Computed values

We ran r2SCAN with HSE06 band edges on N on O's site in AuAsO4 (C2/c) (site 8f at 0.02 0.23 0.07) and found that its trap level E_t − E_v (+/0) is 0.65 eV, its trap depth E_c − E_t (+/0) is 3.07 eV, its trap level E_t − E_v (0/−) is 2.77 eV and its trap depth E_c − E_t (0/−) is 0.95 eV.

When BaLaCuTeSe₂ (Pnma) is calculated with r2SCAN+rVV10, the effective electron mass in the b direction is 0.42 m₀, the m_e*[100] is 0.95 m₀ and the m_e* along c is 1.6 m₀.